[HSE] RbKRhCl6 (P312): highest Rh on-site moment magnitude within atom-centered spheres = 0.67 μB
[HSE] quadruple perovskite Fe₄Cu₃SrO₁₂ (Im3̄, No. 204): highest Fe on-site moment magnitude within atom-centered spheres = 3.91 μB, highest O on-site moment magnitude within atom-centered spheres = 0.10 μB